DFT results

1. BeS(110) (F-43m) on top of BaTiO3(110) (P4mm): r²SCAN+rVV10 work of separation per unit area 1.28 J/m^2, shortest nearest-neighbor distance across the interface 1.56 angstrom, interfacial dipole 2.04 eV
2. Nb2IrSi2 (P4/mbm): r²SCAN principal EFG component Vzz at the Nb site -5.32 ×10²¹ V/m², asymmetry parameter of the electric field gradient at Nb 0.62, magnitude of CQ(Nb) 41.2 MHz, highest zero-field quadrupole resonance frequency of the Nb nuclei 6.64 MHz
3. MoS4Se2W2 (P3m1): r²SCAN+rVV10 shifted to the HSE06 gap long-wavelength refractive index 3.39, clamped-ion dielectric permittivity ε(∞) 11.5, index of refraction n for 589 nm light 4.18, long-wavelength Δn 0.756, birefringence value (Δn) at λ = 589 nm 1.516, photon energy hν at the 1 per micron onset of direct absorption 1.92 eV
4. Ge4Hf2Ni4Sc (Immm): r²SCAN Sc 3d contribution to N(EF) in states per eV per Sc atom 0.86, Hf 5d contribution to N(EF) in states per eV per Hf atom 0.47, Ni 3d contribution to N(EF) in states per eV per Ni atom 0.72, Ge 4s contribution to N(EF) in states per eV per Ge atom 0.011, Ge 4p contribution to N(EF) in states per eV per Ge atom 0.25
5. Au2GaMg4 (R-3m): r²SCAN Au 5d contribution to N(EF) in states per eV per Au atom 0.044, Ga 4s contribution to N(EF) in states per eV per Ga atom 0.12, Ga 4p contribution to N(EF) in states per eV per Ga atom 0.49
6. Hf2OZr (Cc): r²SCAN bulk modulus K 152 GPa
7. Ga3In3SSe5 (Cm), biaxial ε∥ = +0.5%, (001) plane: r²SCAN+D3(BJ) E_strained − E_unstrained 0.238 meV per atom, mean in-plane stress σ∥ (positive = tensile) 0.285 GPa
8. LaMgB (Cmcm): r²SCAN reflectance at a wavelength of 450 nm 53 %, reflectance at a wavelength of 550 nm 60 %, reflectance at a wavelength of 633 nm 61 %, reflectance at a wavelength of 650 nm 62 %
9. pre-perovskite O3PbTi (I4/m): r²SCAN (remark: without LO-TO splitting) top zone-centre optical mode 838 cm⁻¹; vs observed: O3PbTi (tetragonal, P4mm): highest zone-centre phonon 794 cm⁻¹ (single crystal, A1(LO3) mode, Raman)
10. Y8CuZn2 (C2/m): r²SCAN calculated energy band gap 0.00 eV
11. Al2Cu4TiV (P4/mmm): r²SCAN net magnetic moment μ 0.00 μ_B/atom
12. Cu5FePd4 (P4/mmm): r²SCAN Fe 3d orbital occupancy per atom 6.6, iron 3d band centre (filled states only, Fermi level at zero) -3.47 eV, Pd 4d orbital occupancy per atom 9.5, palladium 4d band centre (filled states only, Fermi level at zero) -2.72 eV, Cu 3d orbital occupancy per atom 9.7, copper 3d band centre (filled states only, Fermi level at zero) -2.43 eV